With phonons alone in PBEsol, with the spins held in order, at 300 K, we obtain for Fe11Co5 [P4/mmm] a phonon-limited electron mean free path at 300 K of 40.0 nm and a phonon-limited electrical resistivity at 300 K of 3.79 μΩ·cm.